rev-vdW-DF2 gives orthorhombic TlAg3Al2F10 in Pmm2 a conventional cell volume (16 atoms) of 252.3 Å³.
PBEsol predicts that rhombohedral LaInSeTe in R3m has a conventional cell volume (hexagonal axes, 12 atoms) of 392.5 Å³.
PET-OMat-S (machine-learned potential) gives tetragonal HfTiB2 in P4/mmm a conventional cell volume of 51.92 Å³ and a number of formula units Z of 1.
SevenNet-0 (machine-learned potential) gives Ca2SeF2 in P-3m1 a conventional cell volume of 95.10 Å³ and a number of formula units Z of 1.
PET-OMat-S (machine-learned potential) predicts that rhombohedral Cd2Hg5S7 in R3m has a conventional cell volume (hexagonal axes) of 1124 Å³, a number of atoms in the cell of 42 and a volume per atom of 26.75 Å³.
PBEsol gives tetragonal In3Ga2As2Sb3 in I-4m2 a conventional cell volume (20 atoms) of 591.2 Å³ and a volume per atom of 29.56 Å³.
MACE-MPA-0 (machine-learned potential) predicts that monoclinic Ti5O in C2/c has a conventional cell volume of 355.8 Å³ and a number of atoms in the cell of 24.
Stillinger-Weber (force field) gives orthorhombic Cd3Hg2S4Te in Imm2 a conventional cell volume of 530.1 Å³ and a number of formula units Z of 2.
MACE-MPA-0 (machine-learned potential) predicts that monoclinic Cu2CdGeSeSTe2 in Cm has a conventional cell volume (16 atoms) of 412.8 Å³.
MACE-MPA-0 (machine-learned potential) gives rhombohedral ordered Mg0.375Hg0.625S in R3m a conventional cell volume (hexagonal axes, 48 atoms) of 1232 Å³.
PBEsol gives HfTa2C2 in Immm a conventional cell volume (10 atoms) of 134.6 Å³.
r2SCAN+U gives triclinic Pu2HCl8 in P-1 a conventional cell volume of 301.9 Å³ and a number of formula units Z of 1.
AM05 gives trigonal In2GaSb3 in P3m1 a conventional cell volume (Z = 1) of 200.3 Å³.
HSE06 predicts that cubic CsVN2 in Fd-3m has a conventional cell volume of 566.1 Å³, a number of formula units Z of 8 and a volume per atom of 17.69 Å³.
r2SCAN predicts that trigonal PbSbAsO6 in P312 has a conventional cell volume (Z = 1) of 123.6 Å³.
PBEsol gives PbSnSTe in R3m a conventional cell volume (hexagonal axes) of 676.1 Å³ and a number of formula units Z of 6.